{"formula": "NpAuSrTe3", "sg": "Cmcm", "xc": "r2SCAN+rVV10 shifted to the HSE06 gap", "theoretical absorption onset energy minus bandgap [eV]": 0.22, "direct absorption edge (α = 10 μm⁻¹) [eV]": 2.10, "direct contribution to the absorption coefficient at 589 nm [per μm]": 10, "limiting efficiency of a 0.5-micrometre-thick solar cell based on the direct absorption spectrum [%]": 25.7}
{"formula": "Ge2Sn4SiC", "sg": "Amm2", "case": "+1.6% uniaxial strain along [100], other dimensions held", "xc": "HSE06", "lowest q = 0 optical phonon frequency ν_opt (minus sign if imaginary) [cm⁻¹]": 49.01}